| Formula | Space group | Case | Theory | Remark | Result |
|---|---|---|---|---|---|
| Ag3Au3In2 | No. 156 | - | WC | doubtful | near-Fermi-level density of states (DOS, window half-width ≈ 0.2 eV) 0.330 states/eV per atom |
| CTa2Zr | No. 65 | +2% biaxial strain parallel to (001) | DFT (PBEsol) | - | near-Fermi-level density of states (DOS, window half-width ≈ 0.2 eV) 0.532 states/eV per atom; mean Fermi velocity ⟨vF⟩ 3.449 10⁵ m/s; strain-induced change in total energy 17.08 meV atom⁻¹; average in-plane normal stress (+ tensile, − compressive) 8.212 GPa |
| ordered In0.5Ga1.5PBi | No. 38 | - | TPSS | - | near-Fermi-level density of states (DOS, window half-width ≈ 0.2 eV) 0.076 states/eV per atom |
| BaRh2Zn (11-20) | No. 166 | 8.8 Å thick | DFT (r2SCAN) | - | near-Fermi-level density of states (DOS, window half-width ≈ 0.2 eV) 0.899 states/eV per atom |